| Formula | Symmetry | Functional | Result |
|---|---|---|---|
| Ga4SbAs3 | P3m1 | PET-OMat-S (machine-learned potential) | volume of the unit cell (8 atoms) 203.0 Å³ |
| 2H-molybdenum(IV) telluride | - | optB88-vdW | cell volume V (Z = 2) 165.0 Å³ |
| In4FeRu3Ga4 | Imm2 | PET-OMat-S (machine-learned potential) | unit cell volume 412.3 Å³; number of atoms in the cell 24; volume per atom 17.18 Å³ |
| GdAlH6 | R-3m, no. 166 | CHGNet 0.3.0 (machine-learned potential) | unit cell volume (hexagonal axes) 212.0 Å³; number of formula units Z 3; volume per atom 8.835 Å³ |